Q: What does SOGGA11 give for tetragonal Fe3 In4 Mn1 (space group P4/mmm, tetragonal) (remark: another spin order may be lower)?
A: The net magnetic moment is 10.43 μB per formula unit.

Task: estimate the r²SCAN+D4 result for LiAl(CN2)2 (space group Pbcn).
Answer: total spin moment 0.00 μB per formula unit

Task: estimate the r²SCAN result for V3Ru5CuGe (space group R-3m).
Answer: magnetic moment 0.00 μB per formula unit

Task: estimate the r²SCAN+D3(BJ) result for TiNbI6 (space group C2/m).
Answer: magnetic moment 0.66 μB/formula unit

Q: What does r²SCAN+rVV10 give for K2Ba3Hf2O5ClF5 (space group P4/nmm)?
A: The total magnetic moment is 0.00 μB/formula unit.

Task: estimate the r²SCAN result for Ac2RuPtGe2 (space group Imm2).
Answer: magnetic moment 0.00 μB/formula unit

Task: estimate the HISS result for SrLaCoH6 (space group F-43m) (remark: another spin order may be lower).
Answer: net moment 2.00 μB/formula unit

Q: What does r²SCAN give for Na2Ti2Ge2O (space group I4/mmm)?
A: The net moment per formula unit is 0.00 μB.

Q: What does rVV10 give for trigonal O6 Pd2 Ru1 (space group P-31m, trigonal) (remark: another spin order may be lower)?
A: The total magnetic moment is 2.00 μB per formula unit.

Task: estimate the r²SCAN result for orthorhombic Ir3 O8 Ru1 (space group Immm, orthorhombic).
Answer: net magnetic moment 0.52 μB per formula unit

Task: estimate the r²SCAN+rVV10 result for trigonal Cd2 Eu1 I6 (space group P-31m, trigonal) (remark: the magnetic order is undecided).
Answer: total magnetic moment 7.00 μB per formula unit

Q: What does r²SCAN give for SrGeO2 (space group P-1)?
A: The magnetic moment is 0.00 μB/formula unit.

Task: estimate the r²SCAN result for CsCl-type LaZn (space group Pm-3m, cubic).
Answer: magnetic moment 0.00 μB/formula unit

Task: estimate the r²SCAN result for orthorhombic Co2 Ga5 La1 (space group Immm, orthorhombic).
Answer: magnetic moment per formula unit 0.00 μB

Q: What does r²SCAN give for tetragonal Fe2 Rh1 Ta1 (space group P4mm, tetragonal) (remark: the magnetic order is undecided)?
A: The net moment is 5.3 μB/formula unit.

Q: What does r²SCAN give for trigonal Ba3 Ir1 Rh5 (space group P-3m1, trigonal)?
A: The magnetic moment is 1.39 μB/formula unit.

Task: estimate the PBEsol result for tetragonal Au2 Co2 Hf1 Zn2 Zr1 (space group P-4m2, tetragonal) (remark: another spin order may be lower).
Answer: magnetic moment 1.59 μB per formula unit

Task: estimate the r²SCAN result for rhombohedral Al1 Bi2 O6 Ru1 (space group R-3, rhombohedral) (remark: another spin order may be lower).
Answer: total spin moment 1.0 μB/formula unit

Task: estimate the r²SCAN result for monoclinic Cd1 K2 O2 (space group C2/c, monoclinic).
Answer: magnetic moment 0.00 μB per formula unit

Task: estimate the r²SCAN+U result for rhombohedral Fe1 O12 P3 Ti2 (space group R-3c, rhombohedral).
Answer: net magnetisation per formula unit 5.00 μ_B

Q: What does HSE06 give for orthorhombic Cd1 Na1 O2 Rb1 (space group Pnma, orthorhombic)?
A: The magnetic moment is 0.00 μB per formula unit.

Task: estimate the r²SCAN+rVV10 result for orthorhombic copper germanium selenide.
Answer: net moment per formula unit 0.00 μB

Q: What does PBE give for Mn2Ir4HgGe (space group R-3m) (remark: another spin order may be lower)?
A: The magnetic moment is 8.14 μB per formula unit.

Q: What does r²SCAN give for MgS2O6 (space group R-3)?
A: The net moment per formula unit is 0.00 μB.